First-principles data

La₃Ta₂N₆ (I4/mmm), (103) face, slab: large by r²SCAN -> adsorption energy of F by r2SCAN -3.53 eV